First-principles data

According to r2SCAN, 2H-MoSe2 (P63/mmc) has a clamped-ion dielectric permittivity ε(∞) of 12.79. When MoSe2 (P63/mmc) is measured, the electronic permittivity is 17.1 (2H, in the basal plane, infrared reflectivity).
According to PW91, PtNi3GeSi (P3m1) (remark: doubtful: it includes the strain energy of another functional's geometry) has a formation energy per atom of -0.32 eV atom⁻¹.